With r2SCAN, we obtain for tetragonal Dy2InGe2 in P4/mbm, No. 127 a convex hull distance ΔE_hull of 0.0 meV atom⁻¹, an electronic density of states at the Fermi level N(EF) of 0.44 per eV per atom, an unrenormalised electronic heat capacity coefficient of 5.20 mJ/(mol K²) and a volumetric mass density of 8.63 g/cm³.
Calculations on orthorhombic Ba5Sr2Zn in Pbam, No. 55 with r2SCAN yield a convex hull distance ΔE_hull of 40 meV atom⁻¹, an atomisation energy per atom of 1.93 eV/atom, an electronic density of states at the Fermi level N(EF) of 0.71 per eV per atom, an unrenormalised electronic heat capacity coefficient of 13.44 mJ/(mol K²) and a volumetric mass density of 3.48 g/cm³.
Calculations on tetragonal Y2CoPt3Si4 in P-4m2, No. 115 with PBEsol+DMFT yield an electronic specific heat coefficient Cel/T of 21.56 mJ/(mol K²).
With r2SCAN, we obtain for tetragonal PdAu5Zn8 in I-4, No. 82 a convex hull distance ΔE_hull of 84 meV atom⁻¹, an atomisation energy per atom of 2.55 eV/atom, an electronic density of states at the Fermi level N(EF) of 0.29 per eV per atom, an unrenormalised electronic heat capacity coefficient of 9.7 mJ/(mol K²), a volumetric mass density of 11.86 g/cm³ and a formation energy per atom including spin-orbit coupling of -0.194 eV/atom.
Calculations on cubic Ni5CoSe8 in F-43m, No. 216 with r2SCAN yield a convex hull distance ΔE_hull of 13 meV atom⁻¹, an atomisation energy per atom of 3.80 eV/atom, an electronic density of states at the Fermi level N(EF) of 0.41 per eV per atom, an unrenormalised electronic heat capacity coefficient of 13.6 mJ/(mol K²) and a volumetric mass density of 6.54 g/cm³.
Calculations on melt-quenched amorphous Al0.29Ti0.27Zr0.25La0.19O1.76 with r2SCAN+rVV10 (remark: a learned potential made the glass) yield a vibrational entropy (300 K) of 2.16 k_B per atom and a zero-point energy of 73.4 meV atom⁻¹.
With r2SCAN, we obtain for orthorhombic CaLaIrGa in Amm2, No. 38 a convex hull distance ΔE_hull of 24 meV atom⁻¹, an atomisation energy per atom of 4.66 eV/atom, an electronic density of states at the Fermi level N(EF) of 0.62 per eV per atom, an unrenormalised electronic heat capacity coefficient of 5.88 mJ/(mol K²), a volumetric mass density of 7.36 g/cm³ and a formation energy per atom including spin-orbit coupling of -0.648 eV/atom.
With r2SCAN+rVV10, we obtain for hexagonal SrIn2Bi2 in P63/mmc, No. 194 a convex hull distance ΔE_hull of 0.0 meV atom⁻¹, an atomisation energy per atom of 2.94 eV/atom, an electronic density of states at the Fermi level N(EF) of 0.03 per eV per atom, an unrenormalised electronic heat capacity coefficient of 0.30 mJ/(mol K²), a volumetric mass density of 6.87 g/cm³ and a formation energy per atom including spin-orbit coupling of -0.461 eV/atom.
With r2SCAN+rVV10, harmonic, we obtain for tetragonal SrCaMg in P4/nmm, No. 129 an upper-to-lower edge frequency ratio of the lowest phonon band gap (r2SCAN, 1 if no gap) of 1, a r2SCAN zero-point vibrational energy of 21.4 meV atom⁻¹ and a r2SCAN vibrational entropy at 298 K of 127.2 J/(mol K).
With r2SCAN, we obtain for YZrPd4Al2 in P-6m2 a convex hull distance ΔE_hull of 9 meV atom⁻¹, an atomisation energy per atom of 5.07 eV/atom, an electronic density of states at the Fermi level N(EF) of 0.62 per eV per atom, an unrenormalised electronic heat capacity coefficient of 11.68 mJ/(mol K²) and a volumetric mass density of 7.65 g/cm³.
Calculations on monoclinic Nb2BiS6 in C2/m, No. 12 (-1% equibiaxial strain in (001)) with PBEsol+DMFT yield an electronic specific heat coefficient Cel/T of 3.276 mJ/(mol K²).
Calculations on orthorhombic MgCN2 in Cmcm, No. 63 with r2SCAN+rVV10, harmonic yield an upper-to-lower edge frequency ratio of the lowest phonon band gap (r2SCAN, 1 if no gap) of 1.19, a r2SCAN zero-point vibrational energy of 111.3 meV atom⁻¹ and a r2SCAN vibrational entropy at 298 K of 58.0 J/(mol K).
Calculations on monoclinic Bi2MgPtO6 in P21/c, No. 14 with r2SCAN yield a S_vib at 50 K of 21 J/(mol K), a S_vib at 100 K of 64 J/(mol K), a S_vib at 200 K of 151 J/(mol K), a S_vib at 298 K of 224 J/(mol K), a S_vib at 600 K of 378 J/(mol K) and a S_vib at 1000 K of 501 J/(mol K).
With PBEsol+DMFT, we obtain for hexagonal YPd2Al in P63/mmc, No. 194 an electronic specific heat coefficient Cel/T of 4.888 mJ/(mol K²).
With a learned potential, harmonic, on a structure that the potential relaxed and DFT didn't, we obtain for cubic Sc2Ta2Fe3Ge in Pn-3m, No. 224 (element: Ge) an ω_upper/ω_lower of the lowest phonon gap (MLIP, 1 if none) of 1.07, a vibrational zero-point energy calculated with a machine learning force field of 32.7 meV atom⁻¹, a vibrational entropy at 298 K from a machine-learning potential of 257.6 J/(mol K), an average vibrational frequency of Ge from a machine-learning potential of 186 cm⁻¹ and a √⟨u²⟩ per Cartesian direction for Ge at T = 298 K (machine-learned force field) of 0.076 angstrom.
With r2SCAN+U, we obtain for Ba2LaFeO6 in Fm-3m a heat capacity at 50 K and constant volume of 53 J/(mol K), a heat capacity at 100 K and constant volume of 111 J/(mol K), a heat capacity at 200 K and constant volume of 178 J/(mol K), a heat capacity at 298 K and constant volume of 209 J/(mol K), a heat capacity at 600 K and constant volume of 238 J/(mol K) and a heat capacity at 1000 K and constant volume of 245 J/(mol K).
With r2SCAN, we obtain for hexagonal Sc4C2SbSe in P-6m2, No. 187 a convex hull distance ΔE_hull of 3 meV atom⁻¹, an atomisation energy per atom of 5.68 eV/atom, an electronic density of states at the Fermi level N(EF) of 0.17 per eV per atom, an unrenormalised electronic heat capacity coefficient of 3.28 mJ/(mol K²), a volumetric mass density of 4.88 g/cm³ and a formation energy per atom including spin-orbit coupling of -1.130 eV/atom.
With r2SCAN, we obtain for tetragonal ScMn2Pt9 in P4/mmm, No. 123 a convex hull distance ΔE_hull of 5 meV atom⁻¹, an atomisation energy per atom of 5.84 eV/atom, an electronic density of states at the Fermi level N(EF) of 0.76 per eV per atom, an unrenormalised electronic heat capacity coefficient of 21.6 mJ/(mol K²), a volumetric mass density of 17.37 g/cm³ and a formation energy per atom including spin-orbit coupling of -0.686 eV/atom.
With r2SCAN, we obtain for cubic Mg3NSb in Pm-3m, No. 221 a mean linear expansion coefficient α at 300 K of 13.37 10⁻⁶/K, a Grüneisen coefficient at a temperature of 300 K of 1.605, a Cp at 300 K of 109.85 J/(mol K) and an entropy (298.15 K) of 122.55 J/(mol K).
With r2SCAN, we obtain for cubic HfPdAuIn in F-43m, No. 216 a convex hull distance ΔE_hull of 68 meV atom⁻¹, an atomisation energy per atom of 4.66 eV/atom, an electronic density of states at the Fermi level N(EF) of 0.39 per eV per atom, an unrenormalised electronic heat capacity coefficient of 3.64 mJ/(mol K²), a volumetric mass density of 13.55 g/cm³ and a formation energy per atom including spin-orbit coupling of -0.601 eV/atom.
Calculations on monoclinic NaDyNiWO6 in P21, No. 4 with r2SCAN+U yield a S_vib at 50 K of 13 J/(mol K), a S_vib at 100 K of 50 J/(mol K), a S_vib at 200 K of 133 J/(mol K), a S_vib at 298 K of 203 J/(mol K), a S_vib at 600 K of 354 J/(mol K) and a S_vib at 1000 K of 475 J/(mol K).
Calculations on Fe5Sn2Si in Cmmm (-1.5% uniaxial strain along [010]) with PBEsol+DMFT (remark: not the ground state) yield an electronic specific heat coefficient Cel/T of 56.088 mJ/(mol K²).
When LaMg2 (Fd-3m) is measured, the Sommerfeld coefficient is 12.69 mJ/(mol K²). Calculations on cubic Laves phase LaMg2 with r2SCAN with the coupling to phonons yield a linear specific heat coefficient at the r2SCAN level of 7.96 mJ/(mol K²).
Calculations on tetragonal BiSc2F3 in P4mm, No. 99 with PET-MAD, harmonic, on a structure that the potential relaxed and DFT didn't yield an ω_upper/ω_lower of the lowest phonon gap (MLIP, 1 if none) of 1.02, a vibrational zero-point energy calculated with a machine learning force field of 40.8 meV atom⁻¹ and a vibrational entropy at 298 K from a machine-learning potential of 184.2 J/(mol K).
Calculations on orthorhombic ZrNiGe in Pnma, No. 62 with PBEsol+DMFT yield an electronic specific heat coefficient Cel/T of 1.761 mJ/(mol K²).
Calculations on Y4Co4Ga in C2/m with r2SCAN+DMFT at 600 K with a fixed double counting yield a magnetic-ion contribution to the states at the poorer edge of the DMFT gap (0 if there is no gap or a wide band sets it) of 0.00 % and an electronic heat capacity coefficient by DMFT of 34.2 mJ/(mol K²).
As measured, Nb3Si (P42/n) has a band gap of 0 eV (Ti3P type, a metal, no gap). As measured, Nb3Si (A15, Pm-3n) has a Sommerfeld coefficient of 24 mJ/(mol K²). With PBEsol+DMFT at 600 K with a fixed double counting, paramagnetic, we obtain for Ti3P-type Nb3Si a DMFT bandgap Eg in the PM phase of 0.0 eV, a ratio of the DMFT effective mass to the band mass of 1.09, a DMFT electronic specific heat coefficient per formula unit of 6.2 mJ/(mol K²), a highest DMFT-calculated instantaneous local moment along the quantization axis of 1.74 μB and a maximum persistent local magnetic moment along one axis in the paramagnetic state (DMFT) of 0.07 μB.
Calculations on CaMg3La2Ni4 in C222 with PBEsol+DMFT yield an electronic specific heat coefficient Cel/T of 18.46 mJ/(mol K²).
With r2SCAN, we obtain for tetragonal La2FePdN in P4/mmm, No. 123 a convex hull distance ΔE_hull of 101 meV atom⁻¹, an atomisation energy per atom of 5.13 eV/atom, an electronic density of states at the Fermi level N(EF) of 0.66 per eV per atom, an unrenormalised electronic heat capacity coefficient of 7.80 mJ/(mol K²) and a volumetric mass density of 7.44 g/cm³.
Calculations on orthorhombic Mn2CoB2 in Cmmm, No. 65 with r2SCAN, harmonic, at constant volume yield a Cv (r2SCAN, harmonic, T = 298 K) of 93.0 J/(mol K).
With r2SCAN, we obtain for orthorhombic HfTaMo in Amm2, No. 38 a convex hull distance ΔE_hull of 46 meV atom⁻¹, an atomisation energy per atom of 6.74 eV/atom, an electronic density of states at the Fermi level N(EF) of 0.91 per eV per atom, an unrenormalised electronic heat capacity coefficient of 6.42 mJ/(mol K²), a volumetric mass density of 13.4 g/cm³ and a formation energy per atom including spin-orbit coupling of -0.090 eV/atom.
With r2SCAN, we obtain for monoclinic Ca3Au4Zn2 in C2/m, No. 12 a convex hull distance ΔE_hull of 2 meV atom⁻¹, an atomisation energy per atom of 3.25 eV/atom, an electronic density of states at the Fermi level N(EF) of 0.47 per eV per atom, an unrenormalised electronic heat capacity coefficient of 9.99 mJ/(mol K²), a volumetric mass density of 8.76 g/cm³ and a formation energy per atom including spin-orbit coupling of -0.715 eV/atom.